Simulation summary

Q: What does PET-MAD-S 1.6 (machine-learned potential) give for rutile-type tantalum(IV) oxide?
A: The cell volume V is 70.03 Å³ and the number of atoms in the cell is 6.

Q: What does DFT-r2SCAN give for La₂Be₃SiB₄O₁₄ [P1, no. 1]?
A: The cell volume V is 215.3 Å³, the number of atoms in the cell is 24 and the volume per atom is 8.970 Å³.

Q: What does WC give for the cobalt copper arsenide CoCuAs [F4̄3m, no. 216]?
A: The cell volume V is 166.5 Å³, the number of atoms in the cell is 12 and the volume per atom is 13.87 Å³.

Task: estimate the DFT-PBEsol result for the magnesium cadmium zinc selenide MgCdZnSe₃ [P3m1, no. 156].
Answer: cell volume V (6 atoms) 153.3 Å³

Task: estimate the DFT-PBEsol result for the lead mercury selenide PbHgSe₂ [P4/mmm, no. 123].
Answer: cell volume V (Z = 1) 102.1 Å³

Q: What does vdW-DF give for HfZrS2Te2 [P-3m1]?
A: The cell volume V (6 atoms) is 172.6 Å³.

Task: estimate the DFT-PBEsol result for GeSiN2O [Cc].
Answer: cell volume V 516.3 Å³, number of atoms in the cell 40 and volume per atom 12.91 Å³

Q: What does SevenNet-l3i5 (machine-learned potential) give for W2RuNi [I4/mmm]?
A: The cell volume V (8 atoms) is 114.9 Å³.

Q: What does DFT (LDA) give for SnTl₂Se₂O₈ [R3̄m, no. 166]?
A: The cell volume V (hexagonal axes) is 589.5 Å³ and the number of atoms in the cell is 39.

Q: What does DFT-r2SCAN give for intermetallic Fe₅GaSn₂ [P4/mmm, no. 123] (remark: doubtful)?
A: The cell volume V is 230.6 Å³, the number of formula units Z is 2 and the volume per atom is 14.41 Å³.

Task: estimate the MS2 result for zirconium monosulfide [P4/nmm, no. 129].
Answer: cell volume V 71.14 Å³, number of atoms in the cell 4 and volume per atom 17.79 Å³

Q: What does r2SCAN+SOC give for intermetallic Sc₂Co₃Ga [R3̄m, no. 166]?
A: The cell volume V (hexagonal axes) is 249.3 Å³, the number of formula units Z is 3 and the volume per atom is 13.85 Å³.

Task: estimate the DFT-r2SCAN result for TlBaLaSc2S6 [Cc].
Answer: cell volume V (44 atoms) 1089 Å³

Task: estimate the DFT-PBEsol result for germanium carbide [R3m, no. 160].
Answer: cell volume V (hexagonal axes, 48 atoms) 569.9 Å³ and volume per atom 11.87 Å³

Q: What does DFT-r2SCAN give for the aluminum rhodium zirconium oxide AlRhZrO₅ [Pc, no. 7]?
A: The cell volume V is 665.6 Å³, the number of formula units Z is 8 and the volume per atom is 10.40 Å³.

Task: estimate the SevenNet-0+D3(BJ) (machine-learned potential) result for Ga₄InAs₂Sb₃ [Imm2, no. 44].
Answer: cell volume V (20 atoms) 547.4 Å³

Task: estimate the PET-OMat-S (machine-learned potential) result for Co2LiSi [Fm-3m].
Answer: cell volume V (16 atoms) 163.5 Å³

Q: What does DFT-PBEsol give for Ni3Ru5Ge2Si2 [Pm]?
A: The cell volume V is 149.4 Å³, the number of atoms in the cell is 12 and the volume per atom is 12.45 Å³.

Task: estimate the DFT-r2SCAN result for Mg2ZrSn [P4/nmm].
Answer: cell volume V (Z = 2) 184.2 Å³

Q: What does DFT-PBEsol give for Pb3S2Se [Immm]?
A: The cell volume V (12 atoms) is 319.2 Å³.

Q: What does DFT (LDA) give for GaGe₂SbS₅ [P3m1, no. 156]?
A: The cell volume V is 174.7 Å³ and the number of atoms in the cell is 9.

Q: What does DFT (LDA) give for the lanthanum yttrium lutetium oxide LaYLu₂O₆ [P3̄m1, no. 164]?
A: The cell volume V is 147.6 Å³ and the number of formula units Z is 1.

Task: estimate the PET-MAD-S 1.6+D3(BJ) (machine-learned potential) result for ordered Cd₀.₂Hg₀.₈Se [R3m, no. 160].
Answer: cell volume V (hexagonal axes, 30 atoms) 872.9 Å³

Q: What does rev-vdW-DF2 give for GeSb₂SeTe₃ [R3m, no. 160]?
A: The cell volume V (hexagonal axes) is 624.7 Å³ and the number of formula units Z is 3.